Calculated properties

AgPbF3 [R3c] | r2SCAN, of the electrons alone, at long wavelengths | RI: 1.902 | birefringence: 0.129
Sb2O2IBr [Cm] | r2SCAN+rVV10 | magnetization M: 0.00 Bohr magnetons per atom
ZrNi4Te [F-43m] | r2SCAN | atomic volume: 13.9 A^3/atom
clinopyroxene ZnSiO3 | HSE06 | calculated min. direct gap: 5.71 eV
InSe, 2D sheet | PET-OMat-S (machine-learned potential) (remark: without LO-TO splitting) | highest phonon wavenumber at q = 0 (without LO–TO splitting): 214 cm⁻¹
ScZrAl6 [Fm-3m] | r2SCAN | atomic volume: 17.0 A^3/atom
CdZnTe2 [P-4m2] | PBEsol | incompressibility: 46 GPa
Rb2NiP2 [Ibam] | r2SCAN | atomic volume: 28.8 A^3/atom
cubic Li3Sb, +0.8% biaxial strain in the (001) plane | PBEsol | CBM effective mass: 0.37 mₑ
AlB2-type ScB2 | PBEsol | ρλ perpendicular to the c-axis: 9.102 10⁻¹⁶ Ω m² | ρ_0 × λ (∥ c): 11.04 10⁻¹⁶ Ω m²
MoN [P63/mmc] | r2SCAN | phonon-limited resistivity at 300 K along the most conductive direction (r2SCAN): 14.04 μΩ·cm
OsBe2 [I4/mmm] | PBE | density: 11.21 g/cm^3 | ΔE vs. competing phases: 161 meV per atom | cohesive energy E_c: 5.39 eV per atom | D(E_F): 0.56 per eV per atom
Fe11Co3Sn2 [Pm-3m] | r2SCAN | atomic volume: 12.8 A^3/atom
PtCuBe2 [Fm-3m], pair: Cu Pt | a learned potential, in random cells that it relaxed and DFT didn't | ordering energy ΔE_ord from a machine-learned interatomic potential, in cells optimised with that potential and not with DFT: 34 meV per atom
Ni2O(PO4) [I41/amd] | PBE | shear modulus: 65 GPa | E-modulus: 171 GPa
KAu [F-43m] | PBE | atomic volume: 55.3 A^3/atom